Simulation summary

Task: estimate the r²SCAN+rVV10 result for the Mössbauer signal from 121Sb nuclei in Cu2YRbSb2 in P-3m1.
Answer: isomer shift against InSb (Sb) 1.75 mm/s, quadrupole coupling (Sb) 3.72 mm/s, field gradient Vzz (Sb) -8.47 ×10²¹ V/m² and field gradient's asymmetry (Sb) 0.00

Q: What does r2SCAN give for the Mössbauer signal from 121Sb nuclei in AuNiSb2 in P-3m1?
A: The isomer shift against InSb (Sb) is -1.34 mm/s, the quadrupole coupling (Sb) is -1.60 mm/s, the field gradient Vzz (Sb) is 3.64 ×10²¹ V/m² and the field gradient's asymmetry (Sb) is 0.00.

Q: What does r²SCAN+rVV10 give for the Mössbauer signal from 121Sb nuclei in YbCa2SbBr3 in P4/mmm?
A: The isomer shift against InSb (Sb) is 1.85 mm/s, the quadrupole coupling (Sb) is -0.05 mm/s, the field gradient Vzz (Sb) is 0.125 ×10²¹ V/m² and the field gradient's asymmetry (Sb) is 0.00.

Q: What does r²SCAN+rVV10 give for the Mössbauer signal from 121Sb nuclei in Ag3K2FrSb2 in R-3m?
A: The isomer shift against InSb (Sb) is 0.86 mm/s, the quadrupole coupling (Sb) is -2.76 mm/s, the field gradient Vzz (Sb) is 6.28 ×10²¹ V/m² and the field gradient's asymmetry (Sb) is 0.00.

Task: estimate the r2SCAN result for the Mössbauer signal from 121Sb nuclei in Ni2Hf4SbAs in Pm.
Answer: isomer shift against InSb (Sb) 2.45 mm/s, quadrupole coupling (Sb) -0.94 mm/s, field gradient Vzz (Sb) 2.14 ×10²¹ V/m² and field gradient's asymmetry (Sb) 0.07

Task: estimate the r²SCAN+rVV10 result for the Mössbauer signal from 121Sb nuclei in Y4SbAs2Se in P2/m.
Answer: isomer shift against InSb (Sb) 1.59 mm/s, quadrupole coupling (Sb) -0.51 mm/s, field gradient Vzz (Sb) 1.17 ×10²¹ V/m² and field gradient's asymmetry (Sb) 0.08

Task: estimate the r2SCAN result for the Mössbauer signal from 121Sb nuclei in CoBa2SbO6 in I4/mmm.
Answer: isomer shift against InSb (Sb) 7.58 mm/s, quadrupole coupling (Sb) -5.48 mm/s, field gradient Vzz (Sb) 12.5 ×10²¹ V/m² and field gradient's asymmetry (Sb) 0.00

Task: estimate the r2SCAN result for the Mössbauer signal from 121Sb nuclei in IrBaSbO6 in P312.
Answer: isomer shift against InSb (Sb) 6.40 mm/s, quadrupole coupling (Sb) -2.37 mm/s, field gradient Vzz (Sb) 5.41 ×10²¹ V/m² and field gradient's asymmetry (Sb) 0.00

Task: estimate the r2SCAN result for the Mössbauer signal from 121Sb nuclei in AgAu2Sb in Pmc21.
Answer: isomer shift against InSb (Sb) -2.36 mm/s, quadrupole coupling (Sb) 1.35 mm/s, field gradient Vzz (Sb) -3.08 ×10²¹ V/m² and field gradient's asymmetry (Sb) 0.65

Task: estimate the r2SCAN result for the Mössbauer signal from 121Sb nuclei in AgSbS2 in Fdd2.
Answer: isomer shift against InSb (Sb) -5.97 mm/s, quadrupole coupling (Sb) 7.63 mm/s, field gradient Vzz (Sb) -17.4 ×10²¹ V/m² and field gradient's asymmetry (Sb) 0.69

Q: What does r²SCAN+rVV10 give for the Mössbauer signal from 121Sb nuclei in Ba2Sb in Cmcm?
A: The isomer shift against InSb (Sb) is 0.95 mm/s.

Task: estimate the r²SCAN+rVV10 result for the Mössbauer signal from 121Sb nuclei in CeSbTe in Pnma.
Answer: isomer shift against InSb (Sb) -1.03 mm/s, quadrupole coupling (Sb) 18.80 mm/s, field gradient Vzz (Sb) -42.9 ×10²¹ V/m² and field gradient's asymmetry (Sb) 0.01